Task: estimate the r2SCAN+U result for Mg2NiTa2O8 in C2/c.
Answer: vibrational entropy S_vib at T = 50 K 12 J/(mol K), vibrational entropy S_vib at T = 100 K 49 J/(mol K), vibrational entropy S_vib at T = 200 K 142 J/(mol K), vibrational entropy S_vib at T = 298 K 228 J/(mol K), vibrational entropy S_vib at T = 600 K 419 J/(mol K) and vibrational entropy S_vib at T = 1000 K 576 J/(mol K)

Q: What does r2SCAN+rVV10 give for a-Ge0.0833Sb0.3333Te0.5833 (remark: a learned potential made the glass)?
A: The phonon entropy at 300 K is 6.00 k_B per atom and the ZPVE is 17.5 meV atom⁻¹.

Q: What does r2SCAN give for Y5Ni6In11 in Cmmm?
A: The hull distance is 19 meV atom⁻¹, the cohesive energy is 3.89 eV/atom, the density of states at the Fermi energy is 0.41 per eV per atom, the bare electronic specific heat coefficient γ is 21.1 mJ/(mol K²) and the crystal density is 7.64 g/cc.

Task: estimate the PBEsol+DMFT result for TiPtAuCu in I-4m2.
Answer: Sommerfeld constant 7.232 mJ/(mol K²)

Q: What does r2SCAN give for GaTaO4 in Cmmm?
A: The vibrational entropy S_vib at T = 50 K is 7.2 J/(mol K), the vibrational entropy S_vib at T = 100 K is 25.8 J/(mol K), the vibrational entropy S_vib at T = 200 K is 70.2 J/(mol K), the vibrational entropy S_vib at T = 298 K is 109.8 J/(mol K), the vibrational entropy S_vib at T = 600 K is 198.0 J/(mol K) and the vibrational entropy S_vib at T = 1000 K is 270.6 J/(mol K).

Q: What does r2SCAN give for NiZn3 in Pm-3m?
A: The hull distance is 43 meV atom⁻¹, the cohesive energy is 2.43 eV/atom, the density of states at the Fermi energy is 0.34 per eV per atom, the bare electronic specific heat coefficient γ is 3.24 mJ/(mol K²) and the crystal density is 8.42 g/cc.

Q: What does r2SCAN give for FeIr3 in P4/mmm?
A: The hull distance is 51 meV atom⁻¹, the cohesive energy is 6.57 eV/atom, the density of states at the Fermi energy is 0.73 per eV per atom, the bare electronic specific heat coefficient γ is 6.84 mJ/(mol K²), the crystal density is 19.14 g/cc and the formation enthalpy with spin-orbit coupling is -0.066 eV/atom.
As measured, FeIr3 (chengdeite, Pm-3m) has a density of 19.3 g/cm³ (X-ray density).

Q: What does PBEsol+DMFT give for WMoSiGe3 in Cm ([100] axis strained uniaxially by -1%)?
A: The Sommerfeld constant is 1.842 mJ/(mol K²).